Computed values

With WC, we obtain for the Ba-Sr-Pd compound BaSr₃Pd in Pm3̄m, #221 a unit cell volume of 208.6 Å³ and a number of formula units Z of 1.
With DFT (PBEsol), we obtain for yttrium aluminum nitride (YAlN₂) in P3m1, #156 a cell volume (4 atoms) of 56.38 Å³.